{"formula": "RbLiRuF6", "sg": "P312", "xc": "DFT-r2SCAN", "Curie Weiss temperature [K]": 0.62}